First-principles data

| Compound | Functional | Result |
|---|---|---|
| TiN(100) grown on WP₂(111), fit 3 | r2SCAN+rVV10 | interfacial work of separation 1.69 J m⁻²; smallest cross-interface atomic separation 1.79 Å; ΔΦ (TiN relative to WP₂) -1.83 eV |
| Fm-3m RbBr(100) on P21/c La2SiO5(10-1) | r2SCAN+rVV10 | interfacial work of separation 0.45 J m⁻²; smallest cross-interface atomic separation 2.68 Å; potential step due to the interface dipole -0.69 eV |
| P63/mmc MgMoN2(10-12) on P63/mmc WSe2(0001), fit 2 | r2SCAN+rVV10 | interfacial work of separation 0.395 J m⁻²; smallest cross-interface atomic separation 2.92 Å; potential step due to the interface dipole 0.0531 eV |
| cubic C(100) grown on IrP₃(100) | r2SCAN+rVV10 | interfacial work of separation 3.13 J m⁻²; smallest cross-interface atomic separation 1.76 Å; potential step due to the interface dipole -0.252 eV |